r2SCAN+SOC gives SnAu2MgSSe3 (space group Cm, no. 8) a unit cell volume of 413.8 Å³ and a number of atoms in the cell of 16. vdW-DF predicts that Nb2PtNiCu2Al2 (space group P-4m2) has a unit cell volume of 120.3 Å³ and a number of formula units Z of 1. PBEsol predicts that CsBr3 (space group P-1, no. 2) has a unit cell volume of 369.7 Å³ and a number of formula units Z of 2. HSE06 gives PtCs2F2Br2 (space group Pmm2, no. 25) a unit cell volume (7 atoms) of 230.7 Å³. EAM (force field) gives FeCo3Pt (space group P21/m) a unit cell volume (Z = 2) of 117.2 Å³. vdW-DF3-opt1 gives L12 Al3Zr a unit cell volume of 67.79 Å³, a number of atoms in the cell of 4 and a volume per atom of 16.95 Å³. r2SCAN gives delta-Ni3Sb a unit cell volume of 100.2 Å³ and a number of formula units Z of 2. PET-MAD-S 1.6 (machine-learned potential) predicts that AgCsF3 (space group I4/mcm, no. 140) (remark: doubtful) has a unit cell volume of 346.9 Å³ and a number of formula units Z of 4. PBEsol gives MoCu4SO10 (space group Cm, no. 8) a unit cell volume of 403.0 Å³ and a number of atoms in the cell of 32. r2SCAN+rVV10 predicts that RbCu3S2 (space group C2/m) has a unit cell volume of 436.6 Å³ and a number of formula units Z of 4. PET-OMAD-S (machine-learned potential) predicts that hexagonal WC (space group P-6m2, no. 187) has a unit cell volume of 20.63 Å³ and a number of formula units Z of 1. MACE-MPA-0 (machine-learned potential) gives Ni4Zr3 (space group I4/mmm, no. 139) a unit cell volume of 222.2 Å³ and a number of formula units Z of 2.